First-principles data

Formula  Space group  Theory  Remark  Result
Ba2Au3Ga4Sn  P-4m2  r2SCAN  -  reflectance at 450 nm 51 %; reflectance at 550 nm 57 %; reflectance at 633 nm 59 %; reflectance at 650 nm 59 %
PdZn3  I4/mmm  HSE06  doubtful: it includes the strain energy of another functional's geometry  E_f -0.45 eV per atom